DFT results

## Pb3Mn3(TeO6)(PO4)2 (space group P321)
r²SCAN+U results
asymptotic Curie temperature: -17 K

## ScAl3 (100) on VTc (110)
r²SCAN+rVV10 results
work of separation: 4.14 J/m^2
shortest distance across the interface: 2.61 angstrom
Φ(ScAl3) − Φ(VTc): -0.33 eV

## ordered Zr0.75Ti0.25O2 (space group I-42m, No. 121), (001) biaxial strain, ε = -0.8%
mBJ results
average electron effective mass: 3.27 mₑ

## GeLiRhZr (space group F-43m, No. 216)
PBEsol results
ε(0): 28.3

## La6P2TeSe3 (space group C2/m)
HSE06 results
calculated energy gap: 0.00 eV

## Ba2MoN5Nb (space group Cmc21, No. 36)
r2SCAN results
average electron effective mass: 1.20 mₑ

## Al2Co2Ir2MnTi (space group P-4m2, No. 115), neutral Ti antisite on the Al site (TiAl) (site 2 of 2), 32-atom cell, μi = μi(pure element)
r2SCAN results
formation energy: 0.27 eV

## Y3CuS2 (space group Immm)
r2SCAN results
CIELAB lightness: 69
CIE 1976 a* coordinate: -2
CIE 1976 b* coordinate: 9
C*ab: 9